formula & functional & unit cell volume (4 atoms) [Å³] \\
\hline
yuanjiangite (AuSn) & SevenNet-l3i5 (machine-learned potential) & 95.52 \\